First-principles data

Formula	Symmetry	Method	Result
Ir3Ga2B	Pmm2	HSE06	unit cell volume 78.64 Å³; number of formula units Z 1
SrCu2(BO3)2 (strontium copper borate)	I-42m, tetragonal	r2SCAN	unit cell volume (Z = 4) 541.2 Å³
rock-salt InP	Fm-3m	PBEsol	unit cell volume 162.4 Å³; number of atoms in the cell 8
SnGe2Si2	Imm2, orthorhombic	PBEsol	unit cell volume (20 atoms) 474.3 Å³